Computed values

PBE+U gives Mg$_3$TlNiO$_6$ [R$\bar{3}$c] a unit-cell volume (hexagonal axes) of 744.5 Å³ and a number of atoms in the cell of 66. HISS predicts that AuIn4 [Ccce] has a volume of the conventional unit cell (20 atoms) of 493.8 Å³ and a volume per atom of 24.69 Å³. MACE-MPA-0 (machine-learned potential) gives CdIn$_2$Se$_4$ [P$\bar{4}$2m] a cell volume of 215.7 Å³, a number of atoms in the cell of 7 and a volume per atom of 30.81 Å³. DFT-r2SCAN gives SnTiCl$_6$ [Fm$\bar{3}$m] a unit-cell volume (Z = 4) of 1084 Å³. DFT-HSE06 gives Zr4NbGa3 [I4/mcm] a conventional cell volume of 614.8 Å³ and a number of formula units Z of 4. DFT-PBE predicts that V$_4$Cu$_2$C [Fd$\bar{3}$m] has a unit cell volume of 1337 Å³, a number of atoms in the cell of 112 and a volume per atom of 11.94 Å³. DFT-r2SCAN predicts that GeSi$_7$ [Cm] has a cell volume V of 327.1 Å³ and a number of formula units Z of 2. DFT-r2SCAN gives monoclinic LiVO3 [C2/c] a volume of the conventional unit cell (Z = 8) of 464.8 Å³ and a volume per atom of 11.62 Å³. DFT (LDA) predicts that RuRhAl$_2$ [P4/mmm] has a unit cell volume (4 atoms) of 51.58 Å³. DFT-r2SCAN gives BiAlPAs [R3m] a unit-cell volume (hexagonal axes, Z = 6) of 660.2 Å³ and a volume per atom of 27.51 Å³. DFT-HSE06 gives MoGeAs [Cm] a volume of the conventional unit cell of 198.1 Å³ and a number of formula units Z of 4. DFT-PBEsol predicts that Cs2CeI3Br3 [P1] has a unit cell volume (9 atoms) of 369.7 Å³. PBE+D3(BJ) predicts that Ga$_2$NP [P$\bar{4}$m2] has a unit cell volume of 62.70 Å³ and a number of formula units Z of 1. DFT-HSE06 gives CdAu$_2$SiSeS$_3$ [Cm] a unit-cell volume of 374.4 Å³, a number of atoms in the cell of 16 and a volume per atom of 23.40 Å³. MACE-MPA-0 (machine-learned potential) gives TaReS$_2$Te$_2$ [Imm2] a unit-cell volume (Z = 4) of 558.4 Å³ and a volume per atom of 23.27 Å³. rVV10 gives S [P3$_2$21] (remark: doubtful: it relaxed to a cell whose proportions differ from the given one's by over 8%) a volume of the unit cell of 215.4 Å³, a number of atoms in the cell of 9 and a volume per atom of 23.93 Å³. DFT-r2SCAN predicts that rock-salt CaTe [Fm$\bar{3}$m] has a volume of the unit cell of 259.9 Å³ and a number of formula units Z of 4. PET-MAD-S 1.6 (machine-learned potential) predicts that B11 TiAg has a volume of the unit cell (Z = 2) of 68.92 Å³. DFT (LDA) gives Ag2BiSbO6 [R3] a cell volume (hexagonal axes, Z = 3) of 401.9 Å³. DFT-HSE06 gives Pb$_3$ZnSi$_5$O$_{14}$ [P321] a volume of the conventional unit cell of 294.2 Å³ and a number of formula units Z of 1. r2SCAN+rVV10 predicts that SiCN [Pbcn] has a unit cell volume of 292.3 Å³ and a number of formula units Z of 8. r2SCAN+rVV10 gives Ba2Mn2Sb2O [P63/mmc] a cell volume of 379.5 Å³ and a number of atoms in the cell of 14. rev-vdW-DF2 predicts that rhombohedral Bi$_2$Te$_3$ [R$\bar{3}$m] has a cell volume V (hexagonal axes) of 519.9 Å³, a number of formula units Z of 3 and a volume per atom of 34.66 Å³. DFT-r2SCAN predicts that ordered YMg$_{0.5}$Zn$_{1.5}$ [P$\bar{3}$m1] has a volume of the conventional unit cell of 248.9 Å³ and a number of atoms in the cell of 12. SCAN+rVV10 gives Tl$_3$GaO$_4$Cl$_4$ [Fmm2] a volume of the unit cell (48 atoms) of 942.2 Å³. DFT-r2SCAN gives Pt$_5$Cu$_2$Ga [Pbam] a unit cell volume (16 atoms) of 227.5 Å³ and a volume per atom of 14.22 Å³. DFT-HSE06 gives Ca$_3$SnSe$_4$ [Cmmm] a volume of the unit cell (16 atoms) of 427.8 Å³ and a volume per atom of 26.74 Å³. PET-MAD-S 1.6 (machine-learned potential) predicts that Zn$_2$Cd$_3$SeTe$_4$ [Cm] has a volume of the unit cell of 621.9 Å³ and a number of formula units Z of 2. PET-MAD-S 1.6 (machine-learned potential) predicts that MgHfRuPt [F$\bar{4}$3m] has a unit cell volume of 258.2 Å³, a number of atoms in the cell of 16 and a volume per atom of 16.14 Å³. MACE-MPA-0 (machine-learned potential) predicts that In$_2$GaAlAs$_4$ [I$\bar{4}$2m] has a cell volume of 425.2 Å³ and a number of formula units Z of 2. DFT-PBEsol gives SrCd$_2$Sb$_2$ [C2/m] a unit cell volume (10 atoms) of 296.7 Å³ and a volume per atom of 29.67 Å³. DFT-PBE predicts that L12 NbZn3 [Pm-3m] has a conventional cell volume (4 atoms) of 61.40 Å³ and a volume per atom of 15.35 Å³.